We ran DFT-LDA on SnZr2MoS8 (space group P3m1) and found that its unit-cell volume (Z = 1) is 238.7 Å³. We ran GGA-PBEsol on hexagonal NaBC (space group P63/mmc) and found that its unit-cell volume is 56.77 Å³, its number of formula units Z is 2 and its volume per atom is 9.462 Å³. When AuInSb (space group P3m1) is calculated with OFR2 (remark: doubtful: it relaxed to a cell whose proportions differ from the given one's by over 8%), the unit-cell volume is 72.25 Å³ and the number of formula units Z is 1. When Pt2In3 (space group P-3m1) is calculated with GGA-PBE, the unit-cell volume is 104.1 Å³ and the number of formula units Z is 1. We ran HSE06 hybrid DFT on trigonal KPb4V3O12 (space group P-3) and found that its unit-cell volume (40 atoms) is 674.8 Å³ and its volume per atom is 16.87 Å³. We ran r2SCAN meta-GGA on tetragonal VNiPd6 (space group P4/mmm) and found that its unit-cell volume is 114.6 Å³, its number of formula units Z is 1 and its volume per atom is 14.32 Å³. We ran GGA-PBEsol on monoclinic MgHg3S2TeSe (space group Pm) and found that its unit-cell volume (8 atoms) is 222.1 Å³. When hexagonal MoP2 (space group P6/mmm) is calculated with GGA-PBEsol, the unit-cell volume (Z = 1) is 40.61 Å³ and the volume per atom is 13.54 Å³. When tetragonal SmTiGe (space group I4/mmm) is calculated with r2SCAN meta-GGA, the unit-cell volume (12 atoms) is 264.7 Å³ and the volume per atom is 22.06 Å³. When rhombohedral K4PtH6 (space group R-3m) is calculated with r2SCAN meta-GGA, the unit-cell volume (hexagonal axes) is 854.4 Å³, the number of formula units Z is 3 and the volume per atom is 25.89 Å³. When triclinic Y3AuS6 (space group P-1) is calculated with r2SCAN meta-GGA, the unit-cell volume (Z = 1) is 231.0 Å³. We ran r2SCAN+D3(BJ) on orthorhombic InAs (space group Cmc21) and found that its unit-cell volume (Z = 4) is 224.7 Å³ and its volume per atom is 28.08 Å³.